DFT results

orthorhombic BaNb6O9Zn (space group Pmm2) (middle pair) was studied in r²SCAN, where its minimum Zn–Zn separation equals 4.133 Å.